First-principles data

At the r2SCAN+rVV10 level, the PtS2 (0001) surface (R-3m) (S termination above Pt, from the bulk band edges) shows an E_vac − E_CBM of 4.90 eV.
According to r2SCAN+rVV10 with HSE06 band edges, Zn vacancy in Zn2TeSe (R3m) (site 3a at 0 0 0.49) has a (1−/0) CTL above the VBM of 0.06 eV, a (1−/0) CTL below the CBM of 1.48 eV, a (2−/1−) CTL above the VBM of 0.25 eV and a (2−/1−) CTL below the CBM of 1.30 eV.
At the DFT (r2SCAN) level, Ti3Sn (Pm-3m) shows a real relative permittivity (n² − k²) at 633 nm of -1.1 and an optical dielectric constant (imaginary part, 633 nm) of 21.
At the hybrid DFT (HSE06) level, CoCuF5 (C2/c) shows a calculated E_gap of 3.76 eV.
At the DFT (LDA) level, SnC2N2Se2 (P-1) shows a directionally averaged hole effective mass (harmonic mean) of 0.663 mₑ.
At the the study of a defect in HSE06 (with r2SCAN+rVV10's lattice and size correction) level, germanium on the arsenic site in MgLiAs (F-43m) shows a donor level below the CBM (HSE06) of 1.66 eV, an EA − E_VBM of the defect (HSE06) of 0.58 eV and a HSE06 trap depth of the deepest defect level, relative to the nearest band edge of 0.58 eV.
According to DFT (r2SCAN), the Al4CoLa (101) surface (Pmma) (half a plane of Al termination above La) has a work function of 3.41 eV.
At the r2SCAN with HSE06 band edges level, erbium on the calcium site in ZrHfCa2O6 (P21/c) (in the growth that favours it most) (remark: further charges may be stable) shows an E_form at the VBM (q = +1) of -4.30 eV and an E_form at the VBM (q = 0) of 1.21 eV.
According to DFT (r2SCAN), Al3AcSrO7 (Cmm2) (at 300 K) has a median mean free path of heat-carrying phonons of 53 nm, a median group speed of heat-conducting phonon modes of 2.9 km s⁻¹ and a median lifetime of the phonons responsible for heat conduction of 19 ps.
At the DFT (PBEsol) level, Nb2C (Pnnm) shows a density of states N(E) averaged over approximately EF ± 0.4 eV of 0.478 states/eV per atom.
According to PET-MAD-S 1.6 (machine-learned potential), wurtzite InAs (P63mc) (+2% uniaxial strain along [11-20]) has a total energy per atom referenced to zero strain of 2.573 meV/atom and a σ (uniaxial, tension positive) of 1.446 GPa.
According to vdW-DF-C09, In2PbCl6 (R3) (on the lattice of In2PbBr6) has a calculated smallest direct gap of 2.890 eV.
According to HSE06 with spin–orbit coupling, hole carriers in PdHg2Rb2Cl8 (C2/m) has a 300 K Seebeck coefficient when doped to 1e+18 carriers per cubic centimeter of 681 μV/K, a 300 K Seebeck coefficient when doped to 1e+19 carriers per cubic centimeter of 483 μV/K, a 300 K Seebeck coefficient when doped to 1e+20 carriers per cubic centimeter of 284 μV/K and a 300 K Seebeck coefficient when doped to 1e+21 carriers per cubic centimeter of 84 μV/K.
According to DFT (r2SCAN), the neutral cobalt vacancy in Ga5CoTm (P4/mmm) (Co-rich) has a defect formation energy (no ionic relaxation) of 1.69 eV and a ΔM_tot (excluding 4f moments) of 0.0 Bohr magnetons.
According to r2SCAN shifted to the HSE06 gap, Pt2RbS3 (R-3m) has a calculated energy difference ΔE (absorption onset minus band gap) of 0.04 eV, a lowest photon energy with direct absorption coefficient α_dir ≥ 10 μm⁻¹ of 2.55 eV, a linear absorption coefficient (direct transitions, 589 nm) of 0.00 per μm and a η_max of an ideal 0.5 μm thick solar cell (direct transitions only) of 17.9 %.
According to DFT (r2SCAN), Co8Sc (I4/mmm) has an imaginary dielectric function ε2 (interband only) at 3 eV of 17 and an imaginary dielectric function ε2 (interband only) at 5 eV of 6.0.
According to r2SCAN+rVV10, Eu2Ba2Sb2O (I4/mmm) has a minimum Eu–O interatomic distance of 2.49 angstrom, a minimum Ba–O interatomic distance of 2.98 angstrom and a minimum Eu–Sb interatomic distance of 3.39 angstrom.
According to DFT (r2SCAN), the (001) surface of Hf2Zr3In3 (Immm) has a molecular NH3 adsorption energy (DFT, r2SCAN) of -1.17 eV.
At the r2SCAN+rVV10 level, cadmium chloride (0001) (R-3m) deposited on bismuth oxytelluride (101) (I4/mmm) shows an ideal work of separation of 0.23 J m-2 and a shortest interfacial contact distance of 3.43 angstrom.
According to DFT (r2SCAN), the (102) surface of CdSiN2 (I-42d) (ending in N over Cd2Si2N2) has a surface energy γ of 2.03 J m-2.
At the DFT (r2SCAN) level, Co3Mn (P-6m2) shows a ratio of absorption cross-section to particle volume for a small sphere suspended in water at wavelengths of 400 to 700 nm of 13 μm²/μm³ and a ratio of absorption cross-section to particle volume for a small sphere suspended in water at wavelengths of 700 to 1350 nm of 3.8 μm²/μm³.
At the DFT (r2SCAN) level, La2O2Te (I4/mmm) (at 300 K) shows a 100 × F_cubic/F_harmonic at classical thermal displacements of 14, a percent 4-phonon contribution to τ⁻¹ of heat-carrying phonons of 13 and a percentage contribution of tunneling to thermal conductivity of 1.
According to hybrid DFT (HSE06), Cu2BaF8 (I-4) has a calculated E_gap of 4.03 eV.
According to r2SCAN+rVV10 and r2SCAN, Ba3BPS7 (Pnma) has an electron Fröhlich coupling constant of 3.08, an electron polaron binding energy of 72 meV, an electron effective mass including polaronic renormalisation of 1.7 mₑ and a mean polar LO phonon energy of 22 meV.